| compound | space group | case | theory | remark | result |
|---|---|---|---|---|---|
| NH4CsF2 | No. 62 | mobile holes (h⁺) | r²SCAN+SOC | The holes are so heavy that they may hop rather than move in bands, which the calculation assumes | Seebeck coefficient S at T = 300 K and doping concentration 1e+18 cm⁻³ 747 μV K⁻¹; Seebeck coefficient S at T = 300 K and doping concentration 1e+19 cm⁻³ 549 μV K⁻¹; Seebeck coefficient S at T = 300 K and doping concentration 1e+20 cm⁻³ 350 μV K⁻¹; Seebeck coefficient S at T = 300 K and doping concentration 1e+21 cm⁻³ 154 μV K⁻¹ |
| Cu2MgRh4S8 | No. 166 | mobile holes (h⁺) | HSE06+SOC | - | Seebeck coefficient S at T = 300 K and doping concentration 1e+18 cm⁻³ 745 μV K⁻¹; Seebeck coefficient S at T = 300 K and doping concentration 1e+19 cm⁻³ 546 μV K⁻¹; Seebeck coefficient S at T = 300 K and doping concentration 1e+20 cm⁻³ 348 μV K⁻¹; Seebeck coefficient S at T = 300 K and doping concentration 1e+21 cm⁻³ 151 μV K⁻¹ |
| Cd2ZnTe2Se | No. 36 | conduction electrons | HSE06+SOC | - | Seebeck coefficient S at T = 300 K and doping concentration 1e+18 cm⁻³ -216 μV K⁻¹; Seebeck coefficient S at T = 300 K and doping concentration 1e+19 cm⁻³ -72 μV K⁻¹ |
| BaGe2F6 | No. 15 | conduction electrons | r²SCAN+SOC | - | Seebeck coefficient S at T = 300 K and doping concentration 1e+18 cm⁻³ -715 μV K⁻¹; Seebeck coefficient S at T = 300 K and doping concentration 1e+19 cm⁻³ -517 μV K⁻¹; Seebeck coefficient S at T = 300 K and doping concentration 1e+20 cm⁻³ -319 μV K⁻¹; Seebeck coefficient S at T = 300 K and doping concentration 1e+21 cm⁻³ -127 μV K⁻¹ |
| GaZr2(PO4)3 | R-3c | electrons | r²SCAN+SOC | The electrons are so heavy that they may hop rather than move in bands, which the calculation assumes | Seebeck coefficient S at T = 300 K and doping concentration 1e+18 cm⁻³ -733 μV K⁻¹; Seebeck coefficient S at T = 300 K and doping concentration 1e+19 cm⁻³ -534 μV K⁻¹; Seebeck coefficient S at T = 300 K and doping concentration 1e+20 cm⁻³ -336 μV K⁻¹; Seebeck coefficient S at T = 300 K and doping concentration 1e+21 cm⁻³ -136 μV K⁻¹ |
| ordered Hg0.125Cd0.875Te | No. 216 | conduction electrons | HSE06+SOC | - | Seebeck coefficient S at T = 300 K and doping concentration 1e+18 cm⁻³ -188 μV K⁻¹; Seebeck coefficient S at T = 300 K and doping concentration 1e+19 cm⁻³ -60 μV K⁻¹ |
| SrZnSbF | No. 129 | conduction electrons | HSE06+SOC | - | Seebeck coefficient S at T = 300 K and doping concentration 1e+18 cm⁻³ -374 μV K⁻¹; Seebeck coefficient S at T = 300 K and doping concentration 1e+19 cm⁻³ -188 μV K⁻¹; Seebeck coefficient S at T = 300 K and doping concentration 1e+20 cm⁻³ -41 μV K⁻¹ |
| BaAg2SiTe3Se | P1 | electrons | HSE06+SOC | - | Seebeck coefficient S at T = 300 K and doping concentration 1e+18 cm⁻³ -373 μV K⁻¹; Seebeck coefficient S at T = 300 K and doping concentration 1e+19 cm⁻³ -184 μV K⁻¹; Seebeck coefficient S at T = 300 K and doping concentration 1e+20 cm⁻³ -54 μV K⁻¹ |
| ordered Ba0.5Sr0.5TiO3 | No. 123 | conduction electrons | HSE06+SOC | - | Seebeck coefficient S at T = 300 K and doping concentration 1e+18 cm⁻³ -596 μV K⁻¹; Seebeck coefficient S at T = 300 K and doping concentration 1e+19 cm⁻³ -399 μV K⁻¹; Seebeck coefficient S at T = 300 K and doping concentration 1e+20 cm⁻³ -212 μV K⁻¹; Seebeck coefficient S at T = 300 K and doping concentration 1e+21 cm⁻³ -76 μV K⁻¹ |
| Rb3ZnH5 | No. 140 | conduction electrons | r²SCAN+SOC | - | Seebeck coefficient S at T = 300 K and doping concentration 1e+18 cm⁻³ -563 μV K⁻¹; Seebeck coefficient S at T = 300 K and doping concentration 1e+19 cm⁻³ -366 μV K⁻¹; Seebeck coefficient S at T = 300 K and doping concentration 1e+20 cm⁻³ -178 μV K⁻¹; Seebeck coefficient S at T = 300 K and doping concentration 1e+21 cm⁻³ -52 μV K⁻¹ |
| Sb2F7 | No. 11 | mobile holes (h⁺) | r²SCAN+SOC | - | Seebeck coefficient S at T = 300 K and doping concentration 1e+18 cm⁻³ 616 μV K⁻¹; Seebeck coefficient S at T = 300 K and doping concentration 1e+19 cm⁻³ 419 μV K⁻¹; Seebeck coefficient S at T = 300 K and doping concentration 1e+20 cm⁻³ 225 μV K⁻¹; Seebeck coefficient S at T = 300 K and doping concentration 1e+21 cm⁻³ 74 μV K⁻¹ |
| Ag2HgSiSe2S2 | No. 5 | mobile holes (h⁺) | r²SCAN+SOC | The undoped crystal's own electrons and holes change the coefficient by 10 μV/K or more up to 10¹⁸ per cm³ at 600 K and up to 10¹⁹ at 900 K, and the second set's often at heavier doping and lower temperature too. Those values, of which some even have their sign reversed, hang on the gap, and on giving electrons and holes the same relaxation time. r2SCAN usually makes a gap too narrow. HSE06 gives these bands a gap of 1.25 eV | Seebeck coefficient S at T = 300 K and doping concentration 1e+18 cm⁻³ 559 μV K⁻¹; Seebeck coefficient S at T = 300 K and doping concentration 1e+19 cm⁻³ 363 μV K⁻¹; Seebeck coefficient S at T = 300 K and doping concentration 1e+20 cm⁻³ 180 μV K⁻¹; Seebeck coefficient S at T = 300 K and doping concentration 1e+21 cm⁻³ 59 μV K⁻¹ |